Simulation summary

| crystal | system | method | average surface energy of the two slab faces [J m-2] | E$_{CBM}$ − E$_{SS}$ (lowest unoccupied surface state) [eV] | mean direction-averaged surface stress (tensile positive) [N/m] |
|---|---|---|---|---|---|
| chalcopyrite BeSiP$_{2}$ | (101) facet, top layer half a plane of P, then Be | r²SCAN | 1.40 | 0.53 | 3.1 |